Calculated properties

We ran r²SCAN on PuNi3-type Ir<sub>3</sub>Nd and found that its ε<sub>2</sub>^inter(3 eV) is 19 and its ε<sub>2</sub>^inter(5 eV) is 8.3.

We ran r²SCAN on intermetallic MgGaSn<sub>2</sub> [No. 123] and found that its ε<sub>2</sub>^inter(0.5 eV) is 79, its ε<sub>2</sub>^inter(0.75 eV) is 60, its ε<sub>2</sub>^inter(1 eV) is 34, its ε<sub>2</sub>^inter(1.25 eV) is 42, its ε<sub>2</sub>^inter(1.5 eV) is 56 and its ε<sub>2</sub>^inter(2 eV) is 27.

When AlMn<sub>4</sub>GeC<sub>2</sub> [No. 187] is calculated with r²SCAN, the ε<sub>2</sub>^inter(0.5 eV) is 37, the ε<sub>2</sub>^inter(0.75 eV) is 30, the ε<sub>2</sub>^inter(1 eV) is 34, the ε<sub>2</sub>^inter(1.25 eV) is 21, the ε<sub>2</sub>^inter(1.5 eV) is 21 and the ε<sub>2</sub>^inter(2 eV) is 28.

When intermetallic PtInAl [No. 62] is calculated with r²SCAN, the ε<sub>2</sub>^inter(0.5 eV) is 92, the ε<sub>2</sub>^inter(0.75 eV) is 64, the ε<sub>2</sub>^inter(1 eV) is 43, the ε<sub>2</sub>^inter(1.25 eV) is 30, the ε<sub>2</sub>^inter(1.5 eV) is 21 and the ε<sub>2</sub>^inter(2 eV) is 16.

When the zirconium aluminum silicide Zr<sub>4</sub>AlSi [No. 124] is calculated with r²SCAN, the ε<sub>2</sub>^inter(3 eV) is 12 and the ε<sub>2</sub>^inter(5 eV) is 8.7.

We ran r²SCAN on intermetallic Ru<sub>3</sub>RhAl<sub>4</sub> [No. 139] and found that its ε<sub>2</sub>^inter(0.5 eV) is 51, its ε<sub>2</sub>^inter(0.75 eV) is 12, its ε<sub>2</sub>^inter(1 eV) is 5.3, its ε<sub>2</sub>^inter(1.25 eV) is 3.3, its ε<sub>2</sub>^inter(1.5 eV) is 2.7 and its ε<sub>2</sub>^inter(2 eV) is 5.2.

We ran r²SCAN+U on the plutonium americium oxide PuAm<sub>2</sub>O<sub>6</sub> [No. 164] and found that its ε<sub>2</sub>^inter(0.5 eV) is 20, its ε<sub>2</sub>^inter(0.75 eV) is 4.8, its ε<sub>2</sub>^inter(1 eV) is 2.3, its ε<sub>2</sub>^inter(1.25 eV) is 3.6, its ε<sub>2</sub>^inter(1.5 eV) is 4.6 and its ε<sub>2</sub>^inter(2 eV) is 1.3.

When Hf2TaC2 [C2/c] is calculated with r²SCAN, the ε<sub>2</sub>^inter(0.5 eV) is 46, the ε<sub>2</sub>^inter(0.75 eV) is 29, the ε<sub>2</sub>^inter(1 eV) is 23, the ε<sub>2</sub>^inter(1.25 eV) is 18, the ε<sub>2</sub>^inter(1.5 eV) is 16 and the ε<sub>2</sub>^inter(2 eV) is 14.